DFT results

| formula | space group | case | functional | result |
|---|---|---|---|---|
| graphite (carbon) | P6<sub>3</sub>/mmc | (0001)-plane biaxial strain: +1.5%, cell clamped out of plane | GFN1-xTB (tight binding) | strain-induced change in total energy 17.26 meV/atom; mean in-plane stress σ<sub>∥</sub> (positive = tensile) 20.76 GPa |
| YNiBeSi | Cmcm | - | DFT-PBEsol | total magnetic moment per atom 0.00 μB per atom |